r2SCAN meta-GGA run on tetragonal SiS2 in I-42d finished: energy offset between the first and second valence bands = 0.19 eV